DFT results

Formula  Space group  Case  Theory  Remark  Result
RbCr5S8  C2/m  +1.5% biaxial strain in the (001) plane  AM05  -  maximum site-projected spin moment 3.095 μB
crystalline NbZrC2 on amorphous ZrO2 with 4.5 O/nm² between them  -  -  r2SCAN with HSE06 band edges  a learned potential made the glass; doubtful  EF − Ev at the interface 4.241 eV
InPdPtSc  F-43m  Tl_In, 1 in 8  PBEsol  -  DOS within ~0.4 eV of EF 0.486 states/eV per atom
B1 cadmium monosulfide  -  +4.5% uniaxial strain along [001]  PBEsol  -  lowest optical-branch frequency at the BZ center (negative for an imaginary mode) -37.10 1/cm
GaZnIr2(110) slab  P4/mmm  12.7 Å film  PBEsol  -  γ_surf 2.1 J/m2
NaCl·2H2O  P21/c  electrons  r2SCAN with spin–orbit coupling  -  Seebeck coefficient at 300 K and a carrier concentration of 1e+18 cm⁻³ -399 uV/K; Seebeck coefficient at 300 K and a carrier concentration of 1e+19 cm⁻³ -209 uV/K; Seebeck coefficient at 300 K and a carrier concentration of 1e+20 cm⁻³ -66 uV/K
WCs3F6  P4/mnc  -  HSE06  -  highest W on-site moment magnitude within atom-centered spheres 1.51 μB
BeCu2GeTe4  I-4  at 300 K  r2SCAN+rVV10  -  force from third-order IFCs as % of that from second-order IFCs at classical thermal displacements 20; 100 × τ_4ph⁻¹/τ_total⁻¹ for heat-carrying modes 13; percentage of lattice thermal conductivity from wave-like tunnelling 0.00
Mn2BaF6  P-31m  on the lattice of SrMn2F6  PBEsol+DMFT  -  maximum long-time d-shell magnetic moment in the paramagnetic phase 4.913 μB; max. d-shell μ_inst 4.922 μB
CrNi3Pt  C2/m  -  r2SCAN  -  product of resistivity and electron mean free path along the least favourable axis 19.4 ×10⁻¹⁶ Ω m²; spin polarization of the current 20 %
AlPdBa  Pbcm  -  r2SCAN  -  ε2 at 0.5 eV excluding the intraband (Drude) term 39; ε2 at 0.75 eV excluding the intraband (Drude) term 31; ε2 at 1 eV excluding the intraband (Drude) term 28; ε2 at 1.25 eV excluding the intraband (Drude) term 24; ε2 at 1.5 eV excluding the intraband (Drude) term 25; ε2 at 2 eV excluding the intraband (Drude) term 18
Lu(CH3ON)2(HCO2)3  C2  -  r2SCAN  -  position of the strongest Raman peak 77 1/cm; percentage of the total Raman spectral area in the strongest line 8; scattering efficiency of the strongest Raman-active phonon 50 ×10⁻⁹ per cm per sr; differential Raman cross section per unit volume summed over all lines 620 ×10⁻⁹ per cm per sr; average electronic contribution to the dielectric constant 2.59
Ba2Ge  Pnma  Nd_Ba, site 4c at 0.15 0.25 0.58, in the growth that favours it most  r2SCAN with HSE06 band edges  further charges may be stable  E_f(q = +1, EF = E_VBM) -0.26 eV; E_f(q = 0, EF = E_VBM) 0.05 eV
IrNi3Co3  P6_3/m  193Ir Mössbauer effect  r2SCAN  -  Ir IS vs. Ir metal 1.02 mm/s
zinc telluride  F-43m  Cr_i, in the growth that favours it most  r2SCAN+rVV10 with HSE06 band edges  -  energy of defect formation with the Fermi level at the gap centre 1.79 eV
Ga2In6As7Sb  Cm  Mg_In (site 2 of 6), 1 in 18  PBEsol  -  computed highest occupied to lowest unoccupied eigenvalue gap 0.000 eV
MgCu2SiSe2S2  Fmm2  Al_Si  r2SCAN with HSE06 band edges  -  charge-state transition level (-/0) referenced to the VBM 0.14 eV; charge-state transition level (-/0) under the CBM 2.27 eV
TiWTaC3  P3m1  -  HISS  -  average volume per atom 10 Å3/atom
Rh2TaMg  P4/mmm  -  PET-OMat-S (machine-learned potential)  -  lowest optical-branch frequency at the BZ center (negative for an imaginary mode) 99.13 1/cm
a-Si0.79Al0.21O0.42N0.98  -  -  r2SCAN+rVV10  a learned potential made the glass; this method failed its lab check; its conductivities tend to be low  Allen-Feldman thermal conductivity at 300 K 1.29 W/(m K); thermal diffusivity coefficient at 300 K 0.620 mm²/s
Pnma MoO3(100) on R-3m LaCuO2(01-12)  -  -  r2SCAN+rVV10 with HSE06 band edges  -  valence-band edge of the film above that of the substrate -2.30 eV; conduction-band edge of the film above that of the substrate -2.92 eV
Pb4MnSe2Te3  I4mm  -2.4% biaxial strain in the (001) plane  HSE06  not the ground state  maximum site-projected spin moment 4.661 μB; strain energy 14.33 meV atom⁻¹; mean in-plane normal stress in the tension-positive convention -3.287 GPa
YNiGa2  Cmmm  -  r2SCAN  -  small-sphere absorption in water over the 400–700 nm range 23 μm²/μm³; small-sphere absorption in water over the 700–1350 nm range 6.2 μm²/μm³
I4/mcm Zr2Si(001) on Pn-3m Ag2O(100)  -  -  r2SCAN+rVV10 with HSE06 band edges  this method failed a lab check: a barrier's change between two metals on one substrate  Ec − EF at the interface -0.09 eV; EF − Ev at the interface 1.12 eV